1. Cs4PCl [R-3m]: r²SCAN+rVV10 me* (DOS) 0.26 m_0, effective DOS Nc (T = 300 K) 3.4e+18 cm⁻³, energy difference between the first and second conduction bands 1.10 eV, effective mass of holes 2.9 m_0, hole DOS effective mass 7.8 m_0, valence-band effective DOS at 300 K 5.4e+20 cm⁻³
2. Y2Te3 [P2_1/m, monoclinic]: r²SCAN+rVV10 me* (DOS) 2.1 m_0, effective DOS Nc (T = 300 K) 7.6e+19 cm⁻³, energy difference between the first and second conduction bands 0.00 eV, effective mass of holes 0.62 m_0, hole DOS effective mass 0.86 m_0, valence-band effective DOS at 300 K 2e+19 cm⁻³
3. Cs2InTiI6 [C2/m, monoclinic]: r²SCAN+U+rVV10 me* (DOS) 3.8 m_0, effective DOS Nc (T = 300 K) 1.8e+20 cm⁻³, energy separation to the next conduction band of the same spin 0.16 eV, effective mass of holes 0.67 m_0, hole DOS effective mass 1.4 m_0, valence-band effective DOS at 300 K 4.3e+19 cm⁻³
4. ZnS [P3m1]: DFT-r2SCAN me* (DOS) 0.20 m_0, effective DOS Nc (T = 300 K) 2.3e+18 cm⁻³, energy difference between the first and second conduction bands 0.01 eV, effective mass of holes 1.2 m_0, hole DOS effective mass 1.8 m_0, valence-band effective DOS at 300 K 6.1e+19 cm⁻³; vs experiment: ZnS (phase not stated): hole mass 0.58 m_e (300 K, zincblende and wurtzite not distinguished)
5. KCoZrS3 [P2_1/m, monoclinic]: DFT-r2SCAN me* (DOS) 0.94 m_0, effective DOS Nc (T = 300 K) 2.3e+19 cm⁻³, energy separation to the next conduction band of the same spin 0.26 eV, effective mass of holes 5.6 m_0, hole DOS effective mass 11 m_0, valence-band effective DOS at 300 K 8.9e+20 cm⁻³
6. Rb3LaPu2Te6 [C2/m, monoclinic]: r²SCAN+rVV10 me* (DOS) 16 m_0, effective DOS Nc (T = 300 K) 1.6e+21 cm⁻³, energy separation to the next conduction band of the same spin 0.00 eV, hole DOS effective mass 14 m_0, valence-band effective DOS at 300 K 1.3e+21 cm⁻³, spacing between the uppermost valence band and the next one of like spin 0.00 eV
7. C6H7NS [Pc, monoclinic]: r²SCAN+rVV10 me* (DOS) 3.0 m_0, effective DOS Nc (T = 300 K) 1.3e+20 cm⁻³, energy difference between the first and second conduction bands 0.66 eV, effective mass of holes 4.0 m_0, hole DOS effective mass 5.9 m_0, valence-band effective DOS at 300 K 3.6e+20 cm⁻³
8. NaIn4I5 [I4/m, tetragonal]: r²SCAN+rVV10 me* (DOS) 0.92 m_0, effective DOS Nc (T = 300 K) 2.2e+19 cm⁻³, energy difference between the first and second conduction bands 0.49 eV, effective mass of holes 0.60 m_0, hole DOS effective mass 2.1 m_0, valence-band effective DOS at 300 K 7.8e+19 cm⁻³